Simulation summary

Task: estimate the HSE result for orthorhombic Ca2Pt2CoNiP4 (No. 21).
Answer: formation enthalpy -0.88 eV/atom

Q: What does r²SCAN give for tetragonal Ba2Zn4Ga3Ge (No. 115)?
A: The formation enthalpy is -0.37 eV/atom.

Experiment gives SrSeO4 (P21/c) a formation enthalpy of -1143 kJ/mol, or -1.974 eV/atom (298 K).
Q: What does r²SCAN give for SrSeO4 (I41/amd)?
A: The formation enthalpy is -1.83 eV/atom.

Q: What does PET-OMAD-S (machine-learned potential) give for monoclinic InAl2GaP2Sb2 (No. 6)?
A: The formation enthalpy is -0.23 eV/atom.

Q: What does vdW-DF give for rhombohedral Sr2ScBiO6 (No. 148) (remark: doubtful: it includes the strain energy of another functional's geometry)?
A: The formation enthalpy is -2.54 eV/atom.

Q: What does r²SCAN give for tetragonal Ca2Co2SnSi (No. 99) (1 + 1 superlattice) (remark: doubtful: it includes the strain energy of another functional's geometry)?
A: The formation enthalpy is -0.33 eV/atom.

Task: estimate the r²SCAN result for rhombohedral Rb3(B12H12)Br (No. 166).
Answer: formation enthalpy -0.53 eV/atom

Task: estimate the r²SCAN result for Ca3C3Se (P-6m2).
Answer: formation enthalpy -0.77 eV/atom